Calculations on WIr2Zn (P4/mmm, #123) with r2SCAN yield a unit-cell volume of 57.12 Å³, a number of atoms in the cell of 4 and a volume per atom of 14.28 Å³.
With MACE-MPA-0 (machine-learned potential), we obtain for HfMoCN (R3m, #160) a unit-cell volume (hexagonal axes, Z = 3) of 132.3 Å³.
Calculations on AgScS2 (R-3m, #166) with r²SCANh yield a unit-cell volume (hexagonal axes, 12 atoms) of 233.5 Å³.
Calculations on SnCdS2 (R-3m) with PBEsol yield a unit-cell volume (hexagonal axes) of 261.5 Å³ and a number of atoms in the cell of 12.
Calculations on RbZn2InCl6 (C2/c, #15) with r²SCAN+rVV10 yield a unit-cell volume (Z = 4) of 1121 Å³ and a volume per atom of 28.02 Å³.
Calculations on Al2In2PAsSb2 (Amm2) with OFR2 yield a unit-cell volume of 441.9 Å³ and a number of atoms in the cell of 16.
With r2SCAN, we obtain for AgBiO2 (R-3m, #166) a unit-cell volume (hexagonal axes, 12 atoms) of 220.8 Å³.
With PBEsol, we obtain for Sc2CuO4 (I4/mmm, #139) a unit-cell volume of 146.2 Å³, a number of formula units Z of 2 and a volume per atom of 10.44 Å³.
With r²SCAN+rVV10, we obtain for Pb3ZnS3Te (R3m, #160) a unit-cell volume (hexagonal axes, 24 atoms) of 673.6 Å³.
With r²SCAN+D4, we obtain for Ag2CeN2 (P-3m1) a unit-cell volume (5 atoms) of 74.69 Å³ and a volume per atom of 14.94 Å³.
Calculations on In4N3P (P3m1, #156) with PBEsol yield a unit-cell volume of 140.9 Å³ and a number of formula units Z of 1.
Calculations on Cd2HgO3 (Cc) with rev-vdW-DF2 yield a unit-cell volume (24 atoms) of 342.3 Å³.
Calculations on TlAu7O4 (C2/m, #12) with PBEsol yield a unit-cell volume (Z = 2) of 442.5 Å³.
With PET-OMat-S (machine-learned potential), we obtain for Ir2Co3PtAl2 (Pmmm) a unit-cell volume of 104.2 Å³ and a number of formula units Z of 1.
With r2SCAN, we obtain for MgPt2Be2 (P4/mbm, #127) a unit-cell volume of 124.9 Å³ and a number of formula units Z of 2.
Calculations on LuScFe3Co (R-3m, #166) with r2SCAN yield a unit-cell volume (hexagonal axes) of 538.9 Å³, a number of atoms in the cell of 36 and a volume per atom of 14.97 Å³.
Calculations on BaRh2Ge2As4 (P21, #4) with r2SCAN yield a unit-cell volume of 786.6 Å³ and a number of atoms in the cell of 36.
With LDA, we obtain for GeSi5N8 (I-4) a unit-cell volume of 270.9 Å³ and a number of formula units Z of 2.
With r2SCAN, we obtain for In3Sn (P4/mmm, #123) a unit-cell volume (Z = 1) of 106.2 Å³ and a volume per atom of 26.54 Å³.
With PBEsol, we obtain for TiV4RuAg2 (P4/nmm, #129) a unit-cell volume of 228.6 Å³ and a number of formula units Z of 2.
Calculations on MoNiPt2 (I4/mmm, #139) with r2SCAN yield a unit-cell volume of 112.3 Å³ and a number of formula units Z of 2.
Calculations on AgTe2 (C2, #5) with r2SCAN yield a unit-cell volume of 414.1 Å³, a number of atoms in the cell of 12 and a volume per atom of 34.51 Å³.
With MACE-MPA-0+D3(BJ) (machine-learned potential), we obtain for CaSrZr2O6 (Cmmm, #65) a unit-cell volume of 276.0 Å³ and a number of formula units Z of 2.
Calculations on lawrencite (iron(II) chloride) with MACE-MPA-0 (a learned potential that was trained on PBE), at its own relaxed structure and not DFT's yield a unit-cell volume (hexagonal axes) of 214.5 Å³, a number of formula units Z of 3 and a volume per atom of 23.83 Å³.
Calculations on BaSrIrO4 (I4mm, #107) with r2SCAN yield a unit-cell volume of 203.9 Å³ and a number of atoms in the cell of 14.
With PBEsol, we obtain for MgBeZn2Te4 (P3m1, #156) a unit-cell volume (8 atoms) of 221.9 Å³.
Calculations on Ca2Mg4SSe5 (P-1, #2) with PET-OMat-S+D3(BJ) (machine-learned potential) yield a unit-cell volume of 255.7 Å³ and a number of formula units Z of 1.
Calculations on Na4CuMo3O12 (P-1, #2) with r²SCAN+U yield a unit-cell volume (80 atoms) of 1132 Å³.
With SCAN, we obtain for gamma-TiAl (P4/mmm) a unit-cell volume (Z = 1) of 32.08 Å³ and a volume per atom of 16.04 Å³.
Calculations on K2AcBiSe4 (P2/m, #10) with PBEsol yield a unit-cell volume of 253.7 Å³, a number of formula units Z of 1 and a volume per atom of 31.71 Å³.
Calculations on lead ferrotantalate (Fm-3m, #225) with SevenNet-l3i5 (machine-learned potential) yield a unit-cell volume (40 atoms) of 526.4 Å³ and a volume per atom of 13.16 Å³.
With PBE, we obtain for Ca2PdO2Cl2 (I4/mmm) a unit-cell volume of 247.1 Å³ and a number of formula units Z of 2.